Computed values

Task: estimate the r2SCAN+D3(BJ) result for BiSe2 (bismuth diselenide) in C2/m, No. 12 (+1.5% (001) biaxial strain).
Answer: calculated band gap 0.9 eV

Task: estimate the HSE06 hybrid DFT result for O5Pr2Ti in Pnma, No. 62 (remark: 4f levels left out).
Answer: calculated band gap 5.2 eV

Task: estimate the HSE06 hybrid DFT result for P6Pm2Sr3U in C2/m, No. 12 (remark: 4f levels left out).
Answer: calculated band gap 1.2 eV

Task: estimate the HSE03 result for Pb3S4Sn in C2/m, No. 12 (+1.5% (001) biaxial strain).
Answer: calculated band gap 0.3 eV

Q: What does HSEsol give for WPtAg in P4/nmm (-2.4% biaxial strain in the (001) plane)?
A: The calculated band gap is 0.0 eV.

Q: What does GGA-PBEsol give for CdHfO3 (cadmium hafnate) in R-3, No. 148 (+2.4% (10-10) biaxial strain)?
A: The calculated band gap is 2.7 eV.

Q: What does HSE06 hybrid DFT give for La3LuO6 in P3m1, No. 156?
A: The calculated band gap is 5.4 eV.

Task: estimate the GGA-PBEsol result for CsHIRb3Te in Imm2, No. 44 (+4.5% [100]/[010] shear strain).
Answer: calculated band gap 2.1 eV

Task: estimate the r2SCAN meta-GGA result for FeGeMn2N in P4/mmm, No. 123.
Answer: calculated band gap 0.0 eV

Q: What does HSE06+D3(BJ) give for ordered Zr0.5Ti0.5S3 in Pm, No. 6?
A: The calculated band gap is 1.4 eV.

Task: estimate the GW (G0W0@r2SCAN) result for F6MoSc in Fm-3m, No. 225.
Answer: calculated band gap 5.7 eV

Q: What does HISS give for the (010) face of Fe2Pd5Pt2 in C2/m, No. 12 (film 3.8 angstroms in thickness)?
A: The calculated band gap is 0.0 eV.

Task: estimate the r2SCANh result for CuO3Os in I4122, No. 98.
Answer: calculated band gap 0.5 eV

Task: estimate the HSE06 hybrid DFT result for Ba2O8Rh3 in C2/m, No. 12.
Answer: calculated band gap 1.6 eV

Q: What does SCAN give for C2Ta in P6/mmm, No. 191 (with the lattice vectors of TaB2)?
A: The calculated band gap is 0.0 eV.

Task: estimate the GW (G0W0@PBE) result for AlInSTe2 in Cm, No. 8.
Answer: calculated band gap 1.1 eV